Simulation summary

Calculations on Fe3Ir8 (C2/m) (elements: metals) with DFT (r2SCAN) yield an energy of the cheapest swap of two unlike atoms of 0.02 eV.

With DFT (r2SCAN), we obtain for La3Ge2 (R-3) (elements: metals) an energy of the cheapest swap of two unlike atoms of 3.47 eV.